Calculated properties

GeO₁₂Ta₄ (No. 82); PET-OMAD; temperature derivative of pressure at constant volume and 300 K from a machine-learned interatomic potential: 0.69 MPa/K
Na2CdSnSe4 (P2/m); PET-OMAD; temperature derivative of pressure at constant volume and 300 K from a machine-learned interatomic potential: 2.50 MPa/K
LaYSi2O7 (C2); PET-MAD; temperature derivative of pressure at constant volume and 300 K from a machine-learned interatomic potential: 0.92 MPa/K
AgPdSr (No. 44); PET-OMAD; temperature derivative of pressure at constant volume and 300 K from a machine-learned interatomic potential: 3.62 MPa/K
C₂MoTh₂ (No. 139); PET-OMat; temperature derivative of pressure at constant volume and 300 K from a machine-learned interatomic potential: 2.19 MPa/K
CoNbO₄ (No. 12); PET-OMAD; temperature derivative of pressure at constant volume and 300 K from a machine-learned interatomic potential: 1.99 MPa/K
GeMnNi₂O₆ (No. 146); PET-OMat; temperature derivative of pressure at constant volume and 300 K from a machine-learned interatomic potential: 3.83 MPa/K
Co₂CrO₆ (No. 12); PET-OMat; temperature derivative of pressure at constant volume and 300 K from a machine-learned interatomic potential: 3.40 MPa/K